Computed values

KScSe2(11-20) slab [#160], film thickness 5.9 Å; HSE12s; CBM depth below vacuum 2.4 eV
MgCdSn2P4(001) slab [#82], terminated by a half-occupied layer of P over MgSn, from the bulk band edges; HSE; CBM depth below vacuum 4.1 eV
Ba3Sc(CO3)F7(010) slab [#63], terminated by Sc over 4 F and 2 Ba, from the bulk band edges; r²SCAN; CBM depth below vacuum 0.4 eV
B3NPAs(010) slab [#8], film thickness 4.4 Å; HSE; CBM depth below vacuum 4.8 eV
InGeS3 [P-31m], (0001) surface, ending in 3 S over Ge, from the bulk band edges; r2SCAN+rVV10; CBM depth below vacuum 4.9 eV
BiI3-type iron trichloride(10-17) slab, terminated by Cl over Cl and Fe, from the bulk band edges; HSE; CBM depth below vacuum 5.8 eV
BaSr2Y6O12(11-20) slab [#174], terminated by a half-occupied layer of BaSr2 over 2 O and O, from the bulk band edges; r²SCAN; CBM depth below vacuum 0.3 eV
Y11Nb3O24 [P1], (-112) surface, ending in O over 5 O, from the bulk band edges; HSE; CBM depth below vacuum 2.4 eV
Ag2O3 (silver sesquioxide) [#43], (110) surface plane, film thickness 12.1 Å; HSE; CBM depth below vacuum 6.1 eV
Ba3Se2Po(11-20) slab [#164], film thickness 9.5 Å; HSE; CBM depth below vacuum 1.9 eV